Calculated properties

When YZn₂Ge₂ (P3̄m1) is calculated with r2SCAN, the unit-cell volume (Z = 1) is 100.9 Å³. We ran HSE06 on ScW₅ (Cmmm) and found that its unit-cell volume (Z = 2) is 195.9 Å³ and its volume per atom is 16.32 Å³. We ran r²SCAN+rVV10 on Ta₃WS₈ (Imm2) and found that its unit-cell volume is 457.7 Å³ and its number of formula units Z is 2. When Cu₂STe (I4̄2d) is calculated with MACE-MPA-0 (machine-learned potential), the unit cell volume is 342.6 Å³, the number of formula units Z is 4 and the volume per atom is 21.41 Å³. When Cu₂GaBSeS₃ (Cc) is calculated with PBEsol, the cell volume is 535.6 Å³ and the number of formula units Z is 4. When α-Li₂O is calculated with PBEsol, the unit cell volume is 99.55 Å³, the number of formula units Z is 4 and the volume per atom is 8.296 Å³. We ran TM on PdPt₃S₄ (Fmmm) and found that its unit cell volume (32 atoms) is 589.9 Å³. We ran PBE on Ge₇Sn (P3m1) and found that its cell volume is 203.2 Å³, its number of formula units Z is 1 and its volume per atom is 25.40 Å³. When Hf₂ZrTaN₄ (P2/m) is calculated with r2SCAN, the unit cell volume is 91.52 Å³ and the number of atoms in the cell is 8. When BaIr₂Zn₂ (I4/mmm) is calculated with r2SCAN, the cell volume V (10 atoms) is 201.1 Å³. We ran r²SCAN+SOC on La₃AgN₃ (P4/mmm) and found that its unit cell volume is 130.2 Å³ and its number of atoms in the cell is 7. When C11b TaNi₂ is calculated with SOGGA, the conventional cell volume (Z = 2) is 76.07 Å³. We ran MACE-MPA-0 (machine-learned potential) on Hf₂ZrSiO₈ (P4̄m2) and found that its unit cell volume (Z = 1) is 131.8 Å³ and its volume per atom is 10.98 Å³. We ran revTPSS on ZrRhPt (P63/mmc) and found that its cell volume V is 97.74 Å³, its number of atoms in the cell is 6 and its volume per atom is 16.29 Å³. We ran PBEsol on SnHfO₄ (Pnc2) and found that its unit cell volume (12 atoms) is 144.0 Å³ and its volume per atom is 12.00 Å³. We ran HSEsol on CdGe₄Te₅ (I4/mmm) and found that its unit cell volume (Z = 2) is 517.4 Å³ and its volume per atom is 25.87 Å³.